We ran HSE06 on copper magnesium vanadium oxide (Cu2Mg5V2O12) (C2/m, no. 12) and found that its largest atomic moment is 0.69 μB, its magnetisation is 0.00 T and its lead of parallel spins over the best other order is -113 meV per magnetic atom. When a neutral O vacancy in CrBO3 (R-3c) is calculated with r²SCAN+U, the change of the net moment by a vacancy is 0.00 μB.